Computed values

Within rev-vdW-DF2, Sc2TiN in Immm, no. 71 (using the Sc2ZrN cell parameters) is found to have a density of states within about 0.2 eV of the Fermi level of 0.979 states/eV per atom and a mean Fermi velocity of 2.085 10⁵ m/s. body-centered cubic mercury was studied in r²SCAN, where its shear modulus equals 3.2 GPa, its Young's modulus equals 9.2 GPa, its Poisson ratio equals 0.42, its density equals 12.3 g/cm³, its hydrostatic bulk modulus equals 18.7 GPa and its universal anisotropy index equals 1.1. Measurements on Hg (solid, R-3m) find a Young's modulus of 27.4 GPa (83 K), a Poisson's ratio of 0.364 (83 K), a density of 14.26 g/cm³ (solid) and a bulk modulus of 38.2 GPa (isothermal). YNbN2 in P63/mmc, no. 194 was studied in r²SCAN, where its volume equals 12 Å³ per atom. Within r²SCAN, Li4MnNp3Se8 in R-3m, no. 166 is found to have a states at the Fermi level per eV per atom of its element (Mn 3d) of 0.009, a states at the Fermi level per eV per atom of its element (Np 6d) of 0.069, a states at the Fermi level per eV per atom of its element (Np 5f) of 0.64 and a states at the Fermi level per eV per atom of its element (Se 4p) of 0.059. Within r²SCAN+rVV10, SrPd2Bi in Pmmn, no. 59 is found to have an elastic constant (C44) of 8.0 GPa, an elastic constant (C55) of 16.5 GPa and an elastic constant (C66) of 23.9 GPa. Within r²SCAN+rVV10 shifted to the HSE06 gap, C2H8Cl2CuN4 in C2/c, no. 15 is found to have an onset of direct absorption at 1 per μm of 3.08 eV, a calculated onset above band gap of 0.01 eV, an onset of direct absorption at 10 per μm of 3.08 eV, a direct absorption at 589 nm of 0.00 per μm and an efficiency of an ideal solar cell 0.5 μm thick by direct absorption of 2.7 %. pyrite-type GeN2 was studied in r²SCANh, where its calculated smallest direct gap equals 4.357 eV and its median energy of the optical transitions equals 9.842 eV. rock salt barium selenide in Fm-3m, no. 225 was studied in r²SCAN0, where its bulk modulus equals 40 GPa. Experimentally, it has a bulk modulus of 36 GPa (NaCl type, mean cation polyhedral modulus, equals crystal's by symmetry). Within r²SCAN, ReOsB4 in P-6m2 is found to have a density of 12.87 g/cm³, an energy above competing phases of 7 meV/atom, a cohesive energy of 7.05 eV/atom and a states at Fermi level of 0.14 per eV per atom. the P-4m2 InGaP2(112) [zincblende (110)]/I-42d copper indium sulfide (110) heterojunction, fit 2 was studied in r²SCAN+rVV10 with dielectric-dependent hybrid r²SCAN band edges (remark: not checked against measurements), where its valence offset (film less substrate) equals 0.02 eV and its conduction offset (film less substrate) equals 0.76 eV. Within r²SCAN, Sc5AuAl4 in P4/mmm, no. 123 is found to have a states at the Fermi level per eV per atom of its element (Sc 3d) of 0.68, a states at the Fermi level per eV per atom of its element (Au 5d) of 0.17 and a states at the Fermi level per eV per atom of its element (Al 3p) of 0.16. Within r²SCAN, SrMg2V2O8 in I41cd, no. 110 is found to have a mean Bader basin volume (Sr) of 17.3 Å³, a mean Bader basin volume (Mg) of 4.6 Å³, a mean Bader basin volume (V) of 7.3 Å³ and a mean Bader basin volume (O) of 14.6 Å³.